With r2SCAN, we obtain for TaV2Ir3Rh3Zn3 (Imm2, No. 44) a volume of the conventional unit cell of 332.9 Å³ and a number of formula units Z of 2.

With MACE-MPA-0 (machine-learned potential), we obtain for B3NP2 (Imm2, No. 44) a volume of the conventional unit cell (Z = 2) of 121.0 Å³ and a volume per atom of 10.08 Å³.

With HSE06, we obtain for ordered PbMgS0.5Se1.5 (P3m1, No. 156) a volume of the conventional unit cell of 248.1 Å³ and a number of atoms in the cell of 8.

Calculations on Cr2AlN (P63/mmc, No. 194) with HSE06 (remark: doubtful) yield a volume of the conventional unit cell (8 atoms) of 98.44 Å³ and a volume per atom of 12.30 Å³.

With MACE-MPA-0 (machine-learned potential), we obtain for TiAu2 (I4/mmm, No. 139) a volume of the conventional unit cell of 103.3 Å³ and a number of formula units Z of 2.

With EAM (force field), we obtain for Au8Ag3 (C2/m) a volume of the conventional unit cell (Z = 2) of 369.5 Å³.

With PBEsol, we obtain for IrNi5 (C2/m, No. 12) a volume of the conventional unit cell of 133.1 Å³, a number of formula units Z of 2 and a volume per atom of 11.09 Å³.

With PBE, we obtain for PrRuSi (P4/nmm) a volume of the conventional unit cell of 126.8 Å³ and a number of atoms in the cell of 6.

Calculations on PdTi3Ge2Si2 (Pm, No. 6) with PBE yield a volume of the conventional unit cell of 129.7 Å³ and a number of formula units Z of 1.

Calculations on KFePb2O6 (R3, No. 146) with r2SCAN (remark: not the ground state) yield a volume of the conventional unit cell (hexagonal axes, 30 atoms) of 441.6 Å³.

Calculations on alpha-nitrogen (N) with HSE06+D3 (remark: doubtful: two programs disagree under rev-vdW-DF2) yield a volume of the conventional unit cell of 170.4 Å³ and a number of atoms in the cell of 8.

Calculations on Ti4Hf4CN7 (Amm2, No. 38) with MACE-MPA-0 (machine-learned potential) yield a volume of the conventional unit cell (Z = 2) of 346.1 Å³.

With PBEsol, we obtain for HfSnTiN3 (I4mm, No. 107) a volume of the conventional unit cell of 138.9 Å³, a number of atoms in the cell of 12 and a volume per atom of 11.58 Å³.

Calculations on CoPd (P-6m2, No. 187) with MEAM (force field) yield a volume of the conventional unit cell of 26.32 Å³ and a number of formula units Z of 1.

With r2SCAN, we obtain for Mo5Ru3Ni2 (Cm, No. 8) a volume of the conventional unit cell (20 atoms) of 279.8 Å³ and a volume per atom of 13.99 Å³.

With r2SCAN, we obtain for Ca2AlSi2 (P4/mbm, No. 127) a volume of the conventional unit cell (Z = 2) of 215.1 Å³.

Calculations on LiVI4 (P-1, No. 2) with r²SCAN+U+rVV10 yield a volume of the conventional unit cell of 192.2 Å³ and a number of atoms in the cell of 6.

Calculations on TiNiSi2 (P4/mmm, No. 123) with LDA yield a volume of the conventional unit cell (Z = 1) of 48.77 Å³.

Calculations on CaIn2O4 (Cmcm, No. 63) with r2SCAN yield a volume of the conventional unit cell of 353.9 Å³ and a number of atoms in the cell of 28.

Calculations on MgTaAu2 (P4/mmm, No. 123) with r2SCAN yield a volume of the conventional unit cell (Z = 1) of 69.28 Å³.

With PBEsol, we obtain for PtIr (P-3m1, No. 164) a volume of the conventional unit cell (Z = 2) of 58.57 Å³.

Calculations on CsNbSe3 (Pm-3m, No. 221) with vdW-DF-cx yield a volume of the conventional unit cell (5 atoms) of 136.0 Å³ and a volume per atom of 27.21 Å³.

Calculations on Cs2HfBr5I (I4mm) with r2SCAN yield a volume of the conventional unit cell (Z = 2) of 693.1 Å³.

With r2SCAN, we obtain for ordered CuAl0.5In0.5Se2 (I-4, No. 82) a volume of the conventional unit cell (16 atoms) of 368.9 Å³.